Calculated properties

When monoclinic Cr2Mo2V3 (space group C2/m) is calculated with r2SCAN, the maximum spin moment within an atomic sphere is 1.91 Bohr magnetons.
We ran r2SCAN on the (010) surface plane of monoclinic IrLa4O7 (space group C2/m) (IrLa4O7 termination above IrLa4O7) and found that its γ_surf is 1.15 J m-2.
When triclinic Ni15O28 (space group P1) is calculated with r²SCAN+U, the elastic modulus c44 is 62.9 GPa, the elastic modulus c55 is 81.1 GPa, the elastic modulus c66 is 83.0 GPa, the elastic modulus c14 is -7.6 GPa, the elastic modulus c15 is 17.4 GPa and the elastic modulus c16 is -86.0 GPa.
We ran r²SCAN+rVV10 on Mn2Te2Se (space group R-3m) and found that its volume magnetization μ0M is 0.77 T and its spin polarization at EF is 99 %.
We ran HSE06+D3(BJ) on stibnite antimony(III) sulfide (space group Pnma) ((100)-plane biaxial strain: +0.75%) and found that its computed smallest valence-to-conduction band gap at the same k-point is 1.972 eV. In the lab, unstrained Sb2S3 (Pnma) shows a smallest direct gap of 1.72 eV (single crystal, direct, optical absorption).
When monoclinic IrLa7Rh4 (space group Cm) is calculated with r2SCAN, the number of electrons in occupied 5d states per La atom is 2.1, the occupied La 5d band center relative to the Fermi level is -2.15 eV, the number of electrons in occupied 4f states per La atom is 0.2, the occupied La 4f band center relative to the Fermi level is -2.09 eV, the number of electrons in occupied 4d states per Rh atom is 8.4 and the occupied Rh 4d band center relative to the Fermi level is -2.39 eV.
When Mg2Sn2SbPAs2 (space group P1) (2 + 2 superlattice) is calculated with HSE06, the computed energy band gap is 1.16 eV.
When monoclinic Ca8Pt2Rh (space group Cm) is calculated with r2SCAN, the DOS(EF) (with SOC) is 0.45 per eV per atom and the cohesive energy Ec including the spin-orbit interaction is 3.40 eV atom⁻¹.
We ran r²SCAN+rVV10 on CrTaSe5 (space group P21/m) and found that its orbital-resolved DOS at EF for Cr 3d (eV⁻¹ per Cr atom) is 0.18, its orbital-resolved DOS at EF for Ta 5d (eV⁻¹ per Ta atom) is 0.35 and its orbital-resolved DOS at EF for Se 4p (eV⁻¹ per Se atom) is 0.14.
When orthorhombic N3OZr4 (space group Cmmm) is calculated with r2SCAN, the elastic modulus c11 is 403 GPa, the elastic modulus c12 is 111 GPa, the elastic modulus c13 is 206 GPa, the elastic modulus c22 is 491 GPa, the elastic modulus c23 is 113 GPa and the elastic modulus c33 is 409 GPa.
We ran Boltzmann equation in r²SCAN+U, with La's mass set to 300 on cubic Cr4Cu3LaO12 (space group Im-3) (temperature: 300, grain: 50, mass of: La, mass: 300.0) and found that its r2SCAN+U BTE mode-averaged phonon linewidth normalized by frequency at 300 K with mass substitution on one element is 0.60 % and its proportion of heat-carrying phonon scattering caused by 4-phonon interactions at 300 K (Peierls-Boltzmann equation, r2SCAN with a Hubbard U correction, one element assigned a different mass) is 2.1 %.
We ran r2SCAN on monoclinic FeRuTe4 (space group P2/m) and found that its mean on-site force constant Φii of Fe is 188 N/m, its mean on-site force constant Φii of Ru is 241 N/m and its mean on-site force constant Φii of Te is 176 N/m.
When ZrS2 (space group R-3m) is calculated with r²SCAN+rVV10, the B/G is 1.73, the longitudinal sound velocity is 4.19 km/s, the vt is 2.40 km/s, the average acoustic velocity is 2.66 km/s, the Debye temp. is 278 K and the κ_min is 0.62 W m⁻¹ K⁻¹.
We ran r2SCAN on tetragonal Ge3La2Ni4Si (space group P-4m2) and found that its absorptive part of the interband relative permittivity at 3 eV is 11 and its absorptive part of the interband relative permittivity at 5 eV is 9.0.
We ran HSE06 with spin–orbit coupling on the Si0.46875Ge0.53125/Si0.3125Ge0.6875 interface (substrate: Ge0.90625Sn0.09375(001)) and found that its CBM of the second layer relative to the first layer is 0.154 eV, its VBM of the first layer relative to the second layer is -0.075 eV, its computed band gap Eg of the first layer is 0.431 eV and its computed band gap Eg of the second layer is 0.510 eV.
We ran r²SCAN+U and HSE06 on tetragonal FeGeO6Sb (space group P42nm) and found that its εs is 14.1.